{"formula": "Ni2Ag2Cu3Al3", "sg": "Cm", "xc": "r²SCAN", "unit-cell volume [Å³]": 276.5, "number of formula units Z": 2, "volume per atom [Å³]": 13.82}
{"formula": "LuCo4B4", "sg": "P42/nmc", "xc": "r²SCAN", "unit-cell volume (Z = 2) [Å³]": 169.6, "volume per atom [Å³]": 9.420}
{"formula": "Ni5AuSn2", "sg": "Amm2", "xc": "PBE", "unit-cell volume (16 atoms) [Å³]": 224.3, "volume per atom [Å³]": 14.02}
{"formula": "Sr4Zr3PbO12", "sg": "Im-3m", "xc": "r²SCAN+rVV10", "unit-cell volume [Å³]": 573.3, "number of formula units Z": 2}
{"formula": "(NO)F·3HF", "sg": "R3", "xc": "r²SCAN+rVV10", "unit-cell volume (hexagonal axes, 27 atoms) [Å³]": 345.9, "volume per atom [Å³]": 12.81}
{"formula": "rutile MnF2", "sg": "P42/mnm", "xc": "PBE", "unit-cell volume [Å³]": 81.04, "number of formula units Z": 2}
{"formula": "PtLi", "sg": "Pm-3m", "xc": "optB86b-vdW", "unit-cell volume [Å³]": 25.24, "number of atoms in the cell": 2}
{"formula": "cubic perovskite lanthanum titanium trioxide", "xc": "r²SCAN", "unit-cell volume [Å³]": 60.85, "number of atoms in the cell": 5, "volume per atom [Å³]": 12.17}
{"formula": "Ga3Te", "sg": "Fm-3m", "xc": "LDA", "unit-cell volume (Z = 4) [Å³]": 331.9}
{"formula": "ZnCAs2", "sg": "R-3m", "xc": "PBEsol", "unit-cell volume (hexagonal axes, Z = 3) [Å³]": 247.9}
{"formula": "Sr2CuGe", "sg": "R3m", "xc": "SevenNet-0 (machine-learned potential)", "unit-cell volume (hexagonal axes, Z = 3) [Å³]": 416.7}
{"formula": "Mg2Zn3Se3Te2", "sg": "Cm", "xc": "PBEsol", "unit-cell volume [Å³]": 523.6, "number of atoms in the cell": 20}